{"compound": "BiAgRbCs", "space_group": "P21/m", "method": "PET-MAD-S 1.6 (machine-learned potential)", "E_form [eV per atom]": -0.4}
{"compound": "SnCr2TeO8", "space_group": "Cmmm", "method": "Boltzmann equation in r²SCAN+U", "wave-like tunneling fraction of the lattice thermal conductivity at room temperature from the Boltzmann transport equation with r2SCAN+U [%]": 1.00, "mean phonon Γ/ω at room temperature (r2SCAN+U BTE) [%]": 0.60}
{"compound": "Mn3Sn", "space_group": "P63/mmc", "system": "at 4 GPa", "method": "DFT (PBEsol)", "net magnetic moment μ [μ_B/atom]": 1.2}
{"compound": "Ca2AsP", "space_group": "R3m", "method": "r²SCAN+rVV10 shifted to the HSE06 gap", "ordinary-ray index of refraction at a wavelength of 589 nm": 2.76, "n_c(589 nm)": 4.48}
{"compound": "CaYAgGe", "space_group": "F-43m", "method": "r2SCAN meta-GGA", "E_form [eV per atom]": -0.6}
{"compound": "AuCuCa2N", "space_group": "P4/mmm", "method": "r2SCAN meta-GGA", "N(E_F) with SOC [per eV per atom]": 0.38}
{"compound": "Zn11CuHf", "space_group": "C2/m", "method": "r2SCAN meta-GGA", "mean ε2 over 800–2500 nm (interband only, no Drude term)": 43}
{"compound": "Pt7InSi2", "space_group": "I4/mmm", "method": "r2SCAN meta-GGA", "Pt 5d projected DOS at the Fermi level (states/eV per Pt atom)": 0.23, "In 5s projected DOS at the Fermi level (states/eV per In atom)": 0.060, "In 5p projected DOS at the Fermi level (states/eV per In atom)": 0.18, "Si 3p projected DOS at the Fermi level (states/eV per Si atom)": 0.18}
{"compound": "PtMo2Ti3", "space_group": "P4/mmm", "system": "under an applied pressure of 4 GPa", "method": "DFT (PBEsol)", "theoretical energy gap [eV]": 0.0}
{"compound": "RuMnV2", "space_group": "Fm-3m", "method": "r2SCAN meta-GGA", "site-resolved magnetic moment (V) [Bohr magnetons]": -1.49, "site-resolved magnetic moment (Mn) [Bohr magnetons]": 2.89, "site-resolved magnetic moment (Ru) [Bohr magnetons]": 0.60}
{"compound": "HfGeTe4", "space_group": "Cmc21", "method": "HSE06 + SOC", "intrinsic electrical conductivity in the a direction divided by the relaxation time at room temperature [×10¹⁸ per Ω m s]": 5.6e-06, "intrinsic electrical conductivity in the a direction divided by the relaxation time at 600 K [×10¹⁸ per Ω m s]": 0.0091, "intrinsic electrical conductivity in the a direction divided by the relaxation time at 900 K [×10¹⁸ per Ω m s]": 0.15, "undoped conductivity σ along lattice vector b divided by scattering time τ at room temperature [×10¹⁸ per Ω m s]": 3.7e-06, "undoped conductivity σ along lattice vector b divided by scattering time τ at 600 K [×10¹⁸ per Ω m s]": 0.0051, "undoped conductivity σ along lattice vector b divided by scattering time τ at 900 K [×10¹⁸ per Ω m s]": 0.071}
{"compound": "Pt2Bi2O7", "space_group": "Fd-3m", "system": "As substitutional on Bi, 1-in-8 replacement", "method": "HSE06 hybrid DFT", "theoretical largest gap near E_F [eV]": 1.990, "theoretical E_gap (HOMO-LUMO) [eV]": 1.990}